With r²SCAN+rVV10 shifted to the HSE06 gap, we obtain for C12H9Cl4NO (space group P-1) a refractive index at long wavelengths of 1.81, an electronic permittivity of 3.28, a refractive index at 589 nm of 1.86, a birefringence at long wavelengths of 0.180, a birefringence at 589 nm of 0.202 and a Abbe number of 22. Calculations on SnAs3 (space group R-3m) with r²SCAN yield a states at the Fermi level of 0.22 per eV per atom. Calculations on the (210) surface of β-Ti3Au (space group Pm-3n) with r²SCAN+rVV10 yield a surface energy of 2.4 J/m². With r²SCAN+rVV10 with HSE06 band edges, we obtain for the rhombohedral Sb2TeSe2 (0001)/ferroelectric orthorhombic HfO2 (100) heterointerface a valence offset (film less substrate) of 3.31 eV and a conduction offset (film less substrate) of -2.23 eV. With r²SCAN, we obtain for NiRuTaW (space group Pmmm, #47) a volume of 14 Å³ per atom. Calculations on AgF2 (space group Pbcn) with r²SCAN+rVV10 yield an electron mass (along c) of 2.2 m_e, an electron mass (along b) of 9.4 m_e and an electron mass (along a) of 27 m_e. With SOGGA, we obtain for BaPb4Se5 (space group Immm) (remark: doubtful) a hole mass (harmonic mean over directions) of 0.245 m_e. Calculations on Mn on Mg's site in K2MgH4 (space group I4/mmm) with HSE06 yield a transition level above valence band (+3/+1) of 0.76 eV, a transition level below conduction band (+3/+1) of 3.75 eV, a transition level above valence band (+1/0) of 1.41 eV and a transition level below conduction band (+1/0) of 3.10 eV. Calculations on the As-Si pair (As(Si)–Si(i)) in Si (silicon) with r²SCAN yield a metastable transition level above valence band (+3/+2) of -0.01 eV and a metastable transition level above valence band (+2/+1) of -0.06 eV. Calculations on La3SbS2 (space group Immm, #71) with r²SCAN+rVV10 yield a colour CIELAB (L*) of 56, a colour CIELAB (a*) of -4, a colour CIELAB (b*) of -4 and a colour CIELAB (C*) of 6. With rSCAN, we obtain for Al3Ag (space group Pmmn, #59) a density of states within about 0.2 eV of the Fermi level of 0.269 states/eV per atom. With r²SCAN+rVV10, we obtain for tetragonal MoSi2 (001) deposited on tetragonal CdZnTe2 (001) [zincblende (100)] (remark: this method failed a lab check: work of separation) a work of separation of 1.02 J/m².